DFT results

- amorphous Ge40Te43S17: r2SCAN+rVV10 (remark: a learned potential made the glass) average Z*(Ge) 2.22 e, average Z*(S) -2.15 e, average Z*(Te) -1.21 e
- ReB2 (#166), -1.6% biaxial strain in the (10-10) plane: PET-OMAD-S (machine-learned potential) ΔE vs. the undeformed cell 10.13 meV atom⁻¹, average in-plane stress (σ_xx + σ_yy)/2 (tensile > 0) -11.48 GPa
- C11H9NO4 (#4): r2SCAN+rVV10 Bader partial charge averaged over C sites 0.44 e, Bader partial charge averaged over H sites 0.14 e, Bader partial charge averaged over O sites -1.22 e, Bader partial charge averaged over N sites -1.26 e
- SrMgCd2O4 (#31): r²SCAN mass per unit volume 5.20 g/cm^3, energy relative to the most stable decomposition products 96 meV atom⁻¹, cohesive energy E_c 4.15 eV atom⁻¹
- ZnGa (#123): r²SCAN Zn 3d PDOS at E_F (states/eV/Zn atom) 0.012, Ga 4s PDOS at E_F (states/eV/Ga atom) 0.12, Ga 4p PDOS at E_F (states/eV/Ga atom) 0.31
- Ba4Ti3O10 (#42), C(O), site 8d at 0.24 0 0.27: r2SCAN with HSE06 band edges (remark: further charges may be stable) charge-state transition level (4+/0) referenced to the VBM 2.50 eV, charge-state transition level (0/−) referenced to the VBM 2.76 eV, charge-state transition level (0/−) under the CBM 1.08 eV, charge-state transition level (−/2−) referenced to the VBM 2.81 eV, charge-state transition level (−/2−) under the CBM 1.03 eV
- NbFeGa (#74): r²SCAN Bader partial charge averaged over Nb sites 0.75 e, Bader partial charge averaged over Fe sites -0.31 e, Bader partial charge averaged over Ga sites -0.44 e
- Ag2Ga2TeS3 (#5): r²SCAN Bader partial charge averaged over Ag sites 0.38 e, Bader partial charge averaged over Ga sites 1.17 e, Bader partial charge averaged over Te sites -0.46 e, Bader partial charge averaged over S sites -0.89 e